Simulation summary

BaO2Rh in Cmcm
functional: PBEsol
conventional cell volume (16 atoms): 262.8 Å³

BaO6PbTi2 in Pmm2
functional: PBE
unit cell volume (10 atoms): 140.2 Å³

CuAu-ordered AISe
functional: HSE06
conventional cell volume (Z = 1): 112.8 Å³

MgMoO4 in Cmcm
functional: PBEsol
conventional cell volume (24 atoms): 315.2 Å³
volume per atom: 13.13 Å³

zinc-blende cadmium monosulfide in F-43m
functional: PBEsol+D4
unit cell volume: 193.9 Å³
number of atoms in the cell: 8

elemental iron in Fm-3m
functional: PET-OMat-S (machine-learned potential)
unit cell volume: 41.30 Å³
number of atoms in the cell: 4
volume per atom: 10.33 Å³

As3BiSb4Se6Te6 in Pm
functional: PBE+D3(BJ)
unit-cell volume (20 atoms): 547.8 Å³

BiCs2Cu3F12 in R-3m
functional: r2SCAN
volume of the conventional unit cell (hexagonal axes, 54 atoms): 867.8 Å³